First-principles data

Nb3CrC3 (R3m), +0.75% biaxial strain in the (0001) plane by r2SCAN-L => mean density of states in a window of roughly ±0.2 eV centred on EF 0.331 states/eV per atom
cubic Al2 Cu1 Pd1 (Fm-3m, no. 225) by PBEsol => mean density of states in a window of roughly ±0.2 eV centred on EF 0.205 states/eV per atom, mean carrier speed at the Fermi energy 11.96 10⁵ m/s, Hill-averaged shear modulus GH 48.02 GPa, aggregate Young's modulus Y (VRH) 130.4 GPa, c11 174.6 GPa, c12 142.2 GPa
Nb4Mn (I4/m) by PBEsol => mean density of states in a window of roughly ±0.2 eV centred on EF 0.873 states/eV per atom, Hill-averaged shear modulus GH 46.58 GPa, aggregate Young's modulus Y (VRH) 129.7 GPa, c11 265.4 GPa, c12 179.5 GPa, c13 147.3 GPa
(100)-oriented orthorhombic Ag1 Cu6 surface (Immm, no. 71), thickness t = 6.6 Å by HSE06 (remark: doubtful) => mean density of states in a window of roughly ±0.2 eV centred on EF 0.204 states/eV per atom
tetragonal Mn1 Pb2 (I4/mcm, no. 140) by MS1 => mean density of states in a window of roughly ±0.2 eV centred on EF 0.543 states/eV per atom, largest on-site spin moment 4.025 Bohr magnetons
PbSe (Pm-3m), at 6 GPa by SCAN => mean density of states in a window of roughly ±0.2 eV centred on EF 0.380 states/eV per atom, mean carrier speed at the Fermi energy 5.848 10⁵ m/s
tetragonal Cu2 In1 O2 Sc1 Te2 (P4mm, no. 99) by BLYP+U => mean density of states in a window of roughly ±0.2 eV centred on EF 0.327 states/eV per atom
tetragonal C1 N4 Y5 (I4/m, no. 87) by WC => mean density of states in a window of roughly ±0.2 eV centred on EF 0.350 states/eV per atom
L21 Ni₂CuSn, +3% uniaxial deformation along [110], cell otherwise fixed by SOGGA11 => mean density of states in a window of roughly ±0.2 eV centred on EF 0.673 states/eV per atom, mean carrier speed at the Fermi energy 5.136 10⁵ m/s, strain energy Es 6.564 meV per atom, uniaxial stress (+ tensile, − compressive) 5.581 GPa
InZrAg (P63/mmc), on the lattice of MgZrAg by BLYP => mean density of states in a window of roughly ±0.2 eV centred on EF 0.807 states/eV per atom
monoclinic Ca1 In1 Zn1 (C2/m, no. 12) by PBEsol => mean density of states in a window of roughly ±0.2 eV centred on EF 0.390 states/eV per atom, direction-averaged Drude plasma frequency 4.151 eV, ρ × λ (directional average) 19.30 10⁻¹⁶ Ω m²
cubic Hf3 O1 Ta1 (Pm-3m, no. 221), uniaxial strain ε = +4.5% along [110] by HSE06 => mean density of states in a window of roughly ±0.2 eV centred on EF 0.375 states/eV per atom, strain energy Es 26.88 meV per atom, uniaxial stress (+ tensile, − compressive) 10.35 GPa
tetragonal Cu1 Pt2 W1 (P4/mmm, no. 123), ε_biax = +1.5% in the (100) plane by LDA => mean density of states in a window of roughly ±0.2 eV centred on EF 0.456 states/eV per atom, mean carrier speed at the Fermi energy 5.595 10⁵ m/s, strain energy Es 9.569 meV per atom, mean biaxial stress (tension positive) 7.137 GPa
orthorhombic Mo1 Ta5 (Cmmm, no. 65) by rev-vdW-DF2 => mean density of states in a window of roughly ±0.2 eV centred on EF 1.148 states/eV per atom
monoclinic Al2 Cu1 W3 (P2/m, no. 10), constrained to the Ti₃CuAl₂ lattice by r2SCAN+rVV10 => mean density of states in a window of roughly ±0.2 eV centred on EF 0.575 states/eV per atom
(001)-oriented monoclinic C3 Hf2 Mo2 surface (C2/m, no. 12), thickness t = 15.6 Å by PBEsol => mean density of states in a window of roughly ±0.2 eV centred on EF 0.508 states/eV per atom
hexagonal ZrO (P-62m) by MN15-L => mean density of states in a window of roughly ±0.2 eV centred on EF 0.029 states/eV per atom
tetragonal Al2 In1 Ir3 (P4/mmm, no. 123) by PBEsol => mean density of states in a window of roughly ±0.2 eV centred on EF 0.288 states/eV per atom, Hill-averaged shear modulus GH 101.0 GPa, aggregate Young's modulus Y (VRH) 263.4 GPa, c11 391.1 GPa, c12 122.5 GPa, c13 171.4 GPa
trigonal Sn1 Te3 Zn2 (P-3m1, no. 164) by SCAN => mean density of states in a window of roughly ±0.2 eV centred on EF 0.163 states/eV per atom
monoclinic In2 O4 Si1 Zn1 (C2/m, no. 12), ε_biax = +1.5% in the (001) plane by SCAN+rVV10 => mean density of states in a window of roughly ±0.2 eV centred on EF 0.024 states/eV per atom
orthorhombic Cr1 Pt4 V1 (Pmmm, no. 47) by r²SCAN (remark: doubtful) => mean density of states in a window of roughly ±0.2 eV centred on EF 0.755 states/eV per atom, spin polarization around the Fermi energy 23.90 %, largest on-site spin moment 2.842 Bohr magnetons
hcp Ru (P63/mmc), +2% uniaxial strain along [1-100], other dimensions held by AM05 => mean density of states in a window of roughly ±0.2 eV centred on EF 0.788 states/eV per atom, mean carrier speed at the Fermi energy 6.571 10⁵ m/s, strain energy Es 9.964 meV per atom, uniaxial stress (+ tensile, − compressive) 12.00 GPa
rhombohedral Ba1 Cu1 In1 Zn1 (R3m, no. 160) by r2SCAN+rVV10 => mean density of states in a window of roughly ±0.2 eV centred on EF 0.673 states/eV per atom, mean carrier speed at the Fermi energy 4.260 10⁵ m/s
In2NAs (P3m1), +3% biaxial strain in the (10-10) plane, other dimensions held by r²SCAN => mean density of states in a window of roughly ±0.2 eV centred on EF 0.181 states/eV per atom, mean carrier speed at the Fermi energy 3.711 10⁵ m/s, direction-averaged Drude plasma frequency 2.082 eV, ρ × λ (directional average) 52.74 10⁻¹⁶ Ω m², strain energy Es 21.18 meV per atom, mean biaxial stress (tension positive) 4.890 GPa